Q: What does HSE06 give for CuScOS (P4/nmm, tetragonal)?
A: The computed direct gap E_g^dir is 2.66 eV.

Q: What does r2SCAN give for SrLaNi3As3O (P4/nmm)?
A: The average volume per atom is 17.9 Å3/atom.

Task: estimate the HSE06 result for La3LuO4Cl4 (I4mm, tetragonal).
Answer: average volume per atom 18.9 Å3/atom

Task: estimate the r²SCAN+D4 result for Zr(SCN)2Cl2 (P-1, triclinic).
Answer: average volume per atom 21.9 Å3/atom